Calculated properties

At the DFT-PBEsol level, tetragonal SmMg3Bi intermetallic [P4/nmm] (remark: 4f moments left out) shows a net magnetic moment of 0.00 μB per atom.
According to DFT (r2SCAN), monoclinic Y2PtSn intermetallic [P21/m] (remark: metallic, and in good metals electrons carry most of the heat) has a bulk over shear modulus of 2.09, a longitudinal sound speed of 4.07 km/s, a transverse sound speed of 2.20 km/s, a mean sound speed of 2.45 km/s, a Debye temperature of 250 K and a minimum lattice thermal conductivity of 0.55 W/(m K).
According to HSEsol+SOC, a (001)-oriented surface of cubic PdHg intermetallic [P213] (thickness t = 5.2 Å) has a work function of 4.49 eV.
According to DFT (r2SCAN), rhombohedral Cu3MoO3F3 [R3] (remark: signs depend on the cell's orientation) has an electrons' part of the Pockels coefficient (r33) of -6.09 pm/V, an electrons' part of the Pockels coefficient (r13) of 1.56 pm/V, an electrons' part of the Pockels coefficient (r51) of 3.05 pm/V, an electrons' part of the Pockels coefficient (r22) of -0.68 pm/V, an electrons' part of the Pockels coefficient (r41) of 0.00 pm/V and an electrons' part of the Pockels coefficient (r11) of -0.17 pm/V.
According to hybrid DFT (HSE06), monoclinic Pb(NH3)2F2 [C2/m] has a calculated least direct gap of 4.78 eV, a calculated band gap with spin-orbit coupling of 4.03 eV and a calculated least direct gap with spin-orbit coupling of 4.50 eV.
At the PET-MAD-S 1.6 (machine-learned potential) level, hexagonal thallium copper selenide TlCuSe [P63/mmc] (remark: without LO-TO splitting) shows a highest zone-center phonon frequency of 210 cm⁻¹.
At the r2SCAN+rVV10 level, triclinic C5H8N4O6 [P-1] shows a shear modulus of 7.5 GPa, a Young's modulus of 20.1 GPa, a Poisson ratio of 0.34, a density of 1.78 g/cm³, a hydrostatic bulk modulus of 16.8 GPa and a universal anisotropy index of 9.2.
According to r2SCAN+rVV10, triclinic C22H24N2O6S [P1] has an electron mass (at 3° from [011]) of 15 m_e.
According to DFT (r2SCAN), Au2Ga2Se3S [C2] (at 600 K) has a frequency below which heat is carried (50%) of 19 cm-1 and a frequency below which heat is carried (90%) of 100 cm-1.
According to r2SCAN+rVV10, orthorhombic BaAl2Te2Se2 [Cccm] has an elastic constant (C11) of 75.8 GPa, an elastic constant (C12) of 18.3 GPa, an elastic constant (C13) of 14.2 GPa, an elastic constant (C22) of 43.1 GPa, an elastic constant (C23) of 15.0 GPa and an elastic constant (C33) of 46.0 GPa.
According to r2SCAN + SOC, n-type conduction in tetragonal cesium titanium fluoride Cs3TiF7 [P4/mbm] (remark: The electrons are so heavy that they may hop rather than move in bands, which the calculation assumes) has a Seebeck coefficient at 300 K (doping 1e+18 per cm³) of -833 μV/K, a Seebeck coefficient at 300 K (doping 1e+19 per cm³) of -634 μV/K, a Seebeck coefficient at 300 K (doping 1e+20 per cm³) of -436 μV/K and a Seebeck coefficient at 300 K (doping 1e+21 per cm³) of -236 μV/K.
At the DFT (r2SCAN) level, orthorhombic ordered CdS0.25Se0.75 [Pmn21] (P = 4.5 GPa) (remark: without LO-TO splitting) shows a highest zone-center phonon frequency of 297 cm⁻¹.
At the r2SCAN+rVV10 level, orthorhombic cesium copper zirconium selenide CsCuZrSe3 [Cmcm] (remark: without LO-TO splitting) shows a highest zone-center phonon frequency of 233 cm⁻¹.
According to HSE06 + SOC, Rh3InPbS2 [R-3m] has a undoped carriers of each sign (300 K) of 5.1e+20 per cm³, a undoped carriers of each sign (600 K) of 5.6e+20 per cm³ and a undoped carriers of each sign (900 K) of 6.3e+20 per cm³.
According to r2SCAN+rVV10, trigonal tungsten molybdenum selenide WMo2Se6 [P3m1] has a distance to the next valence band of 0.10 eV.
At the GFN1-xTB (tight binding) level, monoclinic SnGe12C3 [Pm] shows a density of states within about 0.4 eV of the Fermi level of 0.131 states/eV per atom.
According to hybrid DFT (HSE06), O vacancy in CaSc2O4 [Cmcm] (site 4c at 0 0.45 0.25) (remark: further charges may be stable) has a transition level above valence band (+2/+1) of 3.04 eV, a transition level below conduction band (+2/+1) of 1.45 eV, a transition level above valence band (+1/0) of 4.41 eV and a transition level below conduction band (+1/0) of 0.07 eV.
According to DFT (r2SCAN), cubic Y3Ni6Al2 intermetallic [Im-3m] has a net magnetic moment of 0.00 μB per atom.
At the DFT (r2SCAN) level, Ba3Ag2Ga9 [Immm] shows a formation energy of -0.37 eV per atom.
According to r2SCAN + SOC, sylvanite AgAuTe4 (remark: The undoped crystal's own electrons and holes change the coefficient by 10 μV/K or more up to 10²⁰ per cm³ at 300 K, up to 10²⁰ at 600 K and up to 10²⁰ at 900 K, and the second set's often at heavier doping and lower temperature too. Those values, of which some even have their sign reversed, hang on the overlap, and on giving electrons and holes the same relaxation time. r2SCAN can close a real gap. HSE06 gives these bands a gap of 0.05 eV) has a undoped conductivity over relaxation time (300 K) of 6.5 ×10¹⁸ per Ω m s, a undoped conductivity over relaxation time (600 K) of 11 ×10¹⁸ per Ω m s and a undoped conductivity over relaxation time (900 K) of 17 ×10¹⁸ per Ω m s.
At the DFT (r2SCAN) level, tetragonal Rh2AuBe3 intermetallic [P4/mmm] shows a resistivity times mean free path along worst axis of 22.4 ×10⁻¹⁶ Ω m².
According to r2SCAN + SOC, YVFe10Co [Imm2] has an orbital moments (spins along a, V) of -0.029 μB, an orbital moments (spins along a, Co) of 0.074 μB, an orbital moments (spins along c, V) of -0.030 μB and an orbital moments (spins along c, Co) of 0.062 μB.
At the PET-OMat-S (machine-learned potential) level, orthorhombic CsMg3ZnPAs2 [Pmm2] shows a volume of 26.0 Å³ per atom.
At the r2SCAN+rVV10 with HSE06 band edges level, Fm-3m HfO2(111) on Cmce LaOS(110) shows a valence offset (film less substrate) of -3.04 eV and a conduction offset (film less substrate) of -0.124 eV.